With r²SCAN+SOC, we obtain for Ba4Bi2O9 in P-1 (remark: The undoped crystal's own electrons and holes change the coefficient by 10 μV/K or more up to 10¹⁸ per cm³ at 900 K, and the second set's often at heavier doping and lower temperature too. Those values hang on the gap, and on giving electrons and holes the same relaxation time. r2SCAN usually makes a gap too narrow; The holes are so heavy that they may hop rather than move in bands, which the calculation assumes) a undoped conductivity over relaxation time (900 K) of 0.0017 ×10¹⁸ per Ω m s. Calculations on Sn2TeSe6 in No. 12 with r²SCAN+SOC (remark: The undoped crystal's own electrons and holes change the coefficient by 10 μV/K or more up to 10¹⁹ per cm³ at 600 K and up to 10²⁰ at 900 K, and the second set's often at heavier doping and lower temperature too. Those values, of which some even have their sign reversed, hang on the gap, and on giving electrons and holes the same relaxation time. r2SCAN usually makes a gap too narrow. HSE06 gives these bands a gap of 0.58 eV) yield a undoped conductivity over relaxation time (300 K) of 0.0054 ×10¹⁸ per Ω m s, a undoped conductivity over relaxation time (600 K) of 0.36 ×10¹⁸ per Ω m s and a undoped conductivity over relaxation time (900 K) of 1.8 ×10¹⁸ per Ω m s. With HSE06+SOC, we obtain for In2SiTe in I-42d a undoped conductivity over relaxation time (600 K) of 0.00017 ×10¹⁸ per Ω m s and a undoped conductivity over relaxation time (900 K) of 0.0083 ×10¹⁸ per Ω m s. With r²SCAN+SOC, we obtain for In3AlN4 in Cm (remark: The undoped crystal's own electrons and holes change the coefficient by 10 μV/K or more up to 10¹⁹ per cm³ at 900 K, and the second set's often at heavier doping and lower temperature too. Those values, of which some even have their sign reversed, hang on the gap, and on giving electrons and holes the same relaxation time. r2SCAN usually makes a gap too narrow. HSE06 gives these bands a gap of 1.42 eV) a undoped conductivity over relaxation time (best conducting, 600 K) of 0.0047 ×10¹⁸ per Ω m s, a undoped conductivity over relaxation time (best conducting, 900 K) of 0.094 ×10¹⁸ per Ω m s, a undoped conductivity over relaxation time (second, 600 K) of 0.0041 ×10¹⁸ per Ω m s, a undoped conductivity over relaxation time (second, 900 K) of 0.087 ×10¹⁸ per Ω m s, a undoped conductivity over relaxation time (third, 600 K) of 0.0038 ×10¹⁸ per Ω m s and a undoped conductivity over relaxation time (third, 900 K) of 0.081 ×10¹⁸ per Ω m s. Calculations on BaCu2SnS4 in No. 5 with r²SCAN+SOC (remark: The undoped crystal's own electrons and holes change the coefficient by 10 μV/K or more up to 10¹⁸ per cm³ at 900 K, and the second set's often at heavier doping and lower temperature too. Those values hang on the gap, and on giving electrons and holes the same relaxation time. r2SCAN usually makes a gap too narrow. HSE06 gives these bands a gap of 2.13 eV) yield a undoped conductivity over relaxation time (900 K) of 0.0054 ×10¹⁸ per Ω m s. Calculations on Er2Mo2C3 in No. 12 with r²SCAN+SOC (remark: The undoped crystal's own electrons and holes change the coefficient by 10 μV/K or more up to 10²¹ per cm³ at 300 K, up to 10²¹ at 600 K and up to 10²¹ at 900 K, and the second set's often at heavier doping and lower temperature too. Those values, of which some even have their sign reversed, hang on the overlap, and on giving electrons and holes the same relaxation time. r2SCAN can close a real gap) yield a undoped conductivity over relaxation time (third, 300 K) of 110 ×10¹⁸ per Ω m s, a undoped conductivity over relaxation time (third, 600 K) of 110 ×10¹⁸ per Ω m s and a undoped conductivity over relaxation time (third, 900 K) of 120 ×10¹⁸ per Ω m s. Calculations on RuBr3 in No. 59 with HSE06+SOC yield a undoped conductivity over relaxation time (a, 600 K) of 0.00094 ×10¹⁸ per Ω m s, a undoped conductivity over relaxation time (a, 900 K) of 0.051 ×10¹⁸ per Ω m s, a undoped conductivity over relaxation time (c, 600 K) of 0.00024 ×10¹⁸ per Ω m s and a undoped conductivity over relaxation time (c, 900 K) of 0.011 ×10¹⁸ per Ω m s. With HSE06+SOC, we obtain for BeCdSn2As4 in No. 121 a undoped conductivity over relaxation time (a, 300 K) of 1.1e-05 ×10¹⁸ per Ω m s, a undoped conductivity over relaxation time (a, 600 K) of 0.013 ×10¹⁸ per Ω m s, a undoped conductivity over relaxation time (a, 900 K) of 0.19 ×10¹⁸ per Ω m s, a undoped conductivity over relaxation time (c, 300 K) of 9.3e-06 ×10¹⁸ per Ω m s, a undoped conductivity over relaxation time (c, 600 K) of 0.011 ×10¹⁸ per Ω m s and a undoped conductivity over relaxation time (c, 900 K) of 0.16 ×10¹⁸ per Ω m s. With r²SCAN+SOC, we obtain for In2Se3 in No. 9 (remark: The undoped crystal's own electrons and holes change the coefficient by 10 μV/K or more up to 10¹⁸ per cm³ at 900 K, and the second set's often at heavier doping and lower temperature too. Those values hang on the gap, and on giving electrons and holes the same relaxation time. r2SCAN usually makes a gap too narrow. HSE06 gives these bands a gap of 1.43 eV) a undoped conductivity over relaxation time (600 K) of 0.00026 ×10¹⁸ per Ω m s and a undoped conductivity over relaxation time (900 K) of 0.013 ×10¹⁸ per Ω m s. Calculations on YP5 in No. 11 with r²SCAN+SOC (remark: The undoped crystal's own electrons and holes change the coefficient by 10 μV/K or more up to 10¹⁹ per cm³ at 600 K and up to 10²⁰ at 900 K, and the second set's often at heavier doping and lower temperature too. Those values, of which some even have their sign reversed, hang on the gap, and on giving electrons and holes the same relaxation time. r2SCAN usually makes a gap too narrow. HSE06 gives these bands a gap of 0.70 eV) yield a undoped conductivity over relaxation time (best conducting, 300 K) of 0.0032 ×10¹⁸ per Ω m s, a undoped conductivity over relaxation time (best conducting, 600 K) of 0.22 ×10¹⁸ per Ω m s, a undoped conductivity over relaxation time (best conducting, 900 K) of 1.2 ×10¹⁸ per Ω m s, a undoped conductivity over relaxation time (second, 300 K) of 0.0022 ×10¹⁸ per Ω m s, a undoped conductivity over relaxation time (second, 600 K) of 0.14 ×10¹⁸ per Ω m s and a undoped conductivity over relaxation time (second, 900 K) of 0.74 ×10¹⁸ per Ω m s. Calculations on SrYAgS3 in C2/m with r²SCAN+SOC yield a undoped conductivity over relaxation time (best conducting, 600 K) of 9.2e-05 ×10¹⁸ per Ω m s, a undoped conductivity over relaxation time (best conducting, 900 K) of 0.0068 ×10¹⁸ per Ω m s, a undoped conductivity over relaxation time (second, 600 K) of 6.8e-05 ×10¹⁸ per Ω m s, a undoped conductivity over relaxation time (second, 900 K) of 0.0051 ×10¹⁸ per Ω m s, a undoped conductivity over relaxation time (third, 600 K) of 1.5e-05 ×10¹⁸ per Ω m s and a undoped conductivity over relaxation time (third, 900 K) of 0.0011 ×10¹⁸ per Ω m s. Calculations on LaTe2 in Pma2 with r²SCAN+SOC (remark: The undoped crystal's own electrons and holes change the coefficient by 10 μV/K or more up to 10²⁰ per cm³ at 300 K, up to 10²⁰ at 600 K and up to 10²⁰ at 900 K, and the second set's often at heavier doping and lower temperature too. Those values hang on the overlap, and on giving electrons and holes the same relaxation time. r2SCAN can close a real gap. HSE06 gives these bands no gap) yield a undoped conductivity over relaxation time (a, 300 K) of 41 ×10¹⁸ per Ω m s, a undoped conductivity over relaxation time (a, 600 K) of 66 ×10¹⁸ per Ω m s, a undoped conductivity over relaxation time (a, 900 K) of 89 ×10¹⁸ per Ω m s, a undoped conductivity over relaxation time (b, 300 K) of 23 ×10¹⁸ per Ω m s, a undoped conductivity over relaxation time (b, 600 K) of 41 ×10¹⁸ per Ω m s and a undoped conductivity over relaxation time (b, 900 K) of 59 ×10¹⁸ per Ω m s. With HSE06+SOC, we obtain for CoP2 in No. 14 a undoped conductivity over relaxation time (best conducting, 600 K) of 0.014 ×10¹⁸ per Ω m s, a undoped conductivity over relaxation time (best conducting, 900 K) of 0.33 ×10¹⁸ per Ω m s, a undoped conductivity over relaxation time (second, 600 K) of 0.0074 ×10¹⁸ per Ω m s, a undoped conductivity over relaxation time (second, 900 K) of 0.20 ×10¹⁸ per Ω m s, a undoped conductivity over relaxation time (third, 600 K) of 0.0045 ×10¹⁸ per Ω m s and a undoped conductivity over relaxation time (third, 900 K) of 0.12 ×10¹⁸ per Ω m s. Calculations on Sr4SbNTe in No. 63 with HSE06+SOC yield a undoped conductivity over relaxation time (a, 600 K) of 0.00010 ×10¹⁸ per Ω m s, a undoped conductivity over relaxation time (a, 900 K) of 0.0067 ×10¹⁸ per Ω m s, a undoped conductivity over relaxation time (b, 600 K) of 3.8e-05 ×10¹⁸ per Ω m s, a undoped conductivity over relaxation time (b, 900 K) of 0.0024 ×10¹⁸ per Ω m s, a undoped conductivity over relaxation time (c, 600 K) of 0.00011 ×10¹⁸ per Ω m s and a undoped conductivity over relaxation time (c, 900 K) of 0.0070 ×10¹⁸ per Ω m s. Calculations on InAsS in No. 11 with r²SCAN+SOC (remark: The undoped crystal's own electrons and holes change the coefficient by 10 μV/K or more up to 10²⁰ per cm³ at 300 K, up to 10²⁰ at 600 K and up to 10²⁰ at 900 K, and the second set's often at heavier doping and lower temperature too. Those values, of which some even have their sign reversed, hang on the overlap, and on giving electrons and holes the same relaxation time. r2SCAN can close a real gap. HSE06 gives these bands no gap) yield a undoped conductivity over relaxation time (600 K) of 32 ×10¹⁸ per Ω m s and a undoped conductivity over relaxation time (900 K) of 38 ×10¹⁸ per Ω m s. With r²SCAN+SOC, we obtain for SnSb2Te4 in No. 166 (remark: The undoped crystal's own electrons and holes change the coefficient by 10 μV/K or more up to 10¹⁸ per cm³ at 300 K, up to 10¹⁹ at 600 K and up to 10²⁰ at 900 K, and the second set's often at heavier doping and lower temperature too. Those values hang on the gap, and on giving electrons and holes the same relaxation time. r2SCAN usually makes a gap too narrow. HSE06 gives these bands a gap of 0.12 eV) a undoped conductivity over relaxation time (600 K) of 1.5 ×10¹⁸ per Ω m s and a undoped conductivity over relaxation time (900 K) of 4.6 ×10¹⁸ per Ω m s. With r²SCAN+SOC, we obtain for AgPt2S4 in No. 10 (remark: The undoped crystal's own electrons and holes change the coefficient by 10 μV/K or more up to 10¹⁸ per cm³ at 600 K and up to 10¹⁹ at 900 K, and the second set's often at heavier doping and lower temperature too. Those values, of which some even have their sign reversed, hang on the gap, and on giving electrons and holes the same relaxation time. r2SCAN usually makes a gap too narrow. HSE06 gives these bands a gap of 1.12 eV) a undoped conductivity over relaxation time (300 K) of 0.00017 ×10¹⁸ per Ω m s, a undoped conductivity over relaxation time (600 K) of 0.051 ×10¹⁸ per Ω m s and a undoped conductivity over relaxation time (900 K) of 0.45 ×10¹⁸ per Ω m s. Calculations on BaMg2Bi2 in P-3m1 with HSE06+SOC yield a undoped conductivity over relaxation time (300 K) of 4.4e-05 ×10¹⁸ per Ω m s, a undoped conductivity over relaxation time (600 K) of 0.027 ×10¹⁸ per Ω m s and a undoped conductivity over relaxation time (900 K) of 0.32 ×10¹⁸ per Ω m s. Calculations on AsP3 in No. 8 with r²SCAN+SOC (remark: The undoped crystal's own electrons and holes change the coefficient by 10 μV/K or more up to 10¹⁹ per cm³ at 300 K, up to 10²⁰ at 600 K and up to 10²⁰ at 900 K, and the second set's often at heavier doping and lower temperature too. Those values, of which some even have their sign reversed, hang on the gap, and on giving electrons and holes the same relaxation time. r2SCAN usually makes a gap too narrow. HSE06 gives these bands a gap of 0.55 eV) yield a undoped conductivity over relaxation time (third, 300 K) of 0.15 ×10¹⁸ per Ω m s, a undoped conductivity over relaxation time (third, 600 K) of 2.1 ×10¹⁸ per Ω m s and a undoped conductivity over relaxation time (third, 900 K) of 6.3 ×10¹⁸ per Ω m s. Calculations on ZnSnP2 in No. 115 with HSE06+SOC yield a undoped conductivity over relaxation time (600 K) of 2.5e-05 ×10¹⁸ per Ω m s and a undoped conductivity over relaxation time (900 K) of 0.0032 ×10¹⁸ per Ω m s. With r²SCAN+SOC, we obtain for C6H4Cu2N4S2 in No. 14 (remark: The undoped crystal's own electrons and holes change the coefficient by 10 μV/K or more up to 10¹⁹ per cm³ at 900 K, and the second set's often at heavier doping and lower temperature too. Those values hang on the gap, and on giving electrons and holes the same relaxation time. r2SCAN usually makes a gap too narrow. HSE06 gives these bands a gap of 2.05 eV) a undoped conductivity over relaxation time (best conducting, 600 K) of 0.0012 ×10¹⁸ per Ω m s, a undoped conductivity over relaxation time (best conducting, 900 K) of 0.053 ×10¹⁸ per Ω m s, a undoped conductivity over relaxation time (second, 600 K) of 0.00036 ×10¹⁸ per Ω m s and a undoped conductivity over relaxation time (second, 900 K) of 0.016 ×10¹⁸ per Ω m s. With r²SCAN+SOC, we obtain for C6H4BrCu2N5 in Cc (remark: The undoped crystal's own electrons and holes change the coefficient by 10 μV/K or more up to 10¹⁸ per cm³ at 900 K, and the second set's often at heavier doping and lower temperature too. Those values hang on the gap, and on giving electrons and holes the same relaxation time. r2SCAN usually makes a gap too narrow) a undoped conductivity over relaxation time (best conducting, 600 K) of 3.4e-05 ×10¹⁸ per Ω m s, a undoped conductivity over relaxation time (best conducting, 900 K) of 0.0032 ×10¹⁸ per Ω m s, a undoped conductivity over relaxation time (second, 600 K) of 1.9e-05 ×10¹⁸ per Ω m s, a undoped conductivity over relaxation time (second, 900 K) of 0.0015 ×10¹⁸ per Ω m s, a undoped conductivity over relaxation time (third, 600 K) of 1.5e-05 ×10¹⁸ per Ω m s and a undoped conductivity over relaxation time (third, 900 K) of 0.0014 ×10¹⁸ per Ω m s. With r²SCAN+SOC, we obtain for InAlO2 in No. 166 (remark: The undoped crystal's own electrons and holes change the coefficient by 10 μV/K or more up to 10¹⁸ per cm³ at 300 K, up to 10¹⁹ at 600 K and up to 10¹⁹ at 900 K, and the second set's often at heavier doping and lower temperature too. Those values hang on the gap, and on giving electrons and holes the same relaxation time. r2SCAN usually makes a gap too narrow. HSE06 gives these bands a gap of 0.38 eV) a undoped conductivity over relaxation time (a, 300 K) of 0.18 ×10¹⁸ per Ω m s, a undoped conductivity over relaxation time (a, 600 K) of 3.8 ×10¹⁸ per Ω m s, a undoped conductivity over relaxation time (a, 900 K) of 12 ×10¹⁸ per Ω m s, a undoped conductivity over relaxation time (c, 300 K) of 0.0079 ×10¹⁸ per Ω m s, a undoped conductivity over relaxation time (c, 600 K) of 0.15 ×10¹⁸ per Ω m s and a undoped conductivity over relaxation time (c, 900 K) of 0.46 ×10¹⁸ per Ω m s. With r²SCAN+SOC, we obtain for ZrCuSiP in No. 129 (remark: The undoped crystal's own electrons and holes change the coefficient by 10 μV/K or more up to 10²¹ per cm³ at 300 K, up to 10²¹ at 600 K and up to 10²¹ at 900 K, and the second set's often at heavier doping and lower temperature too. Those values, of which some even have their sign reversed, hang on the overlap, and on giving electrons and holes the same relaxation time. r2SCAN can close a real gap. HSE06 gives these bands no gap) a undoped conductivity over relaxation time (a, 300 K) of 280 ×10¹⁸ per Ω m s, a undoped conductivity over relaxation time (a, 600 K) of 270 ×10¹⁸ per Ω m s, a undoped conductivity over relaxation time (a, 900 K) of 260 ×10¹⁸ per Ω m s, a undoped conductivity over relaxation time (c, 300 K) of 98 ×10¹⁸ per Ω m s, a undoped conductivity over relaxation time (c, 600 K) of 99 ×10¹⁸ per Ω m s and a undoped conductivity over relaxation time (c, 900 K) of 100 ×10¹⁸ per Ω m s. Calculations on Cd5TeSe4 in No. 156 with HSE06+SOC yield a undoped conductivity over relaxation time (300 K) of 1.1e-05 ×10¹⁸ per Ω m s, a undoped conductivity over relaxation time (600 K) of 0.0069 ×10¹⁸ per Ω m s and a undoped conductivity over relaxation time (900 K) of 0.073 ×10¹⁸ per Ω m s. With HSE06+SOC, we obtain for Ag2CdSiTeSe3 in No. 8 a undoped conductivity over relaxation time (best conducting, 900 K) of 0.0060 ×10¹⁸ per Ω m s, a undoped conductivity over relaxation time (second, 900 K) of 0.0043 ×10¹⁸ per Ω m s and a undoped conductivity over relaxation time (third, 900 K) of 0.0040 ×10¹⁸ per Ω m s. With HSE06+SOC, we obtain for In2GeS4 in No. 62 a undoped conductivity over relaxation time (a, 900 K) of 0.0014 ×10¹⁸ per Ω m s, a undoped conductivity over relaxation time (b, 900 K) of 0.0026 ×10¹⁸ per Ω m s and a undoped conductivity over relaxation time (c, 900 K) of 0.00087 ×10¹⁸ per Ω m s. With HSE06+SOC, we obtain for MgCd4O5 in No. 82 a undoped conductivity over relaxation time (900 K) of 0.00049 ×10¹⁸ per Ω m s. With r²SCAN+SOC, we obtain for Ba2CaPd3O6 in No. 69 a undoped conductivity over relaxation time (900 K) of 0.00030 ×10¹⁸ per Ω m s. Calculations on half-Heusler TiNiSn in F-43m with HSE06+SOC yield a undoped conductivity over relaxation time (300 K) of 6e-05 ×10¹⁸ per Ω m s, a undoped conductivity over relaxation time (600 K) of 0.053 ×10¹⁸ per Ω m s and a undoped conductivity over relaxation time (900 K) of 0.64 ×10¹⁸ per Ω m s. Calculations on BaCu3InS4 in No. 40 with r²SCAN+SOC (remark: The undoped crystal's own electrons and holes change the coefficient by 10 μV/K or more up to 10¹⁸ per cm³ at 900 K, and the second set's often at heavier doping and lower temperature too. Those values hang on the gap, and on giving electrons and holes the same relaxation time. r2SCAN usually makes a gap too narrow. HSE06 gives these bands a gap of 2.03 eV) yield a undoped conductivity over relaxation time (a, 600 K) of 0.00012 ×10¹⁸ per Ω m s, a undoped conductivity over relaxation time (a, 900 K) of 0.0088 ×10¹⁸ per Ω m s, a undoped conductivity over relaxation time (b, 600 K) of 6.1e-05 ×10¹⁸ per Ω m s, a undoped conductivity over relaxation time (b, 900 K) of 0.0044 ×10¹⁸ per Ω m s, a undoped conductivity over relaxation time (c, 600 K) of 9.8e-05 ×10¹⁸ per Ω m s and a undoped conductivity over relaxation time (c, 900 K) of 0.0072 ×10¹⁸ per Ω m s. Calculations on PtIn8O8 in No. 225 with r²SCAN+SOC (remark: The undoped crystal's own electrons and holes change the coefficient by 10 μV/K or more up to 10¹⁸ per cm³ at 900 K, and the second set's often at heavier doping and lower temperature too. Those values hang on the gap, and on giving electrons and holes the same relaxation time. r2SCAN usually makes a gap too narrow. HSE06 gives these bands a gap of 1.66 eV) yield a undoped conductivity over relaxation time (900 K) of 0.023 ×10¹⁸ per Ω m s.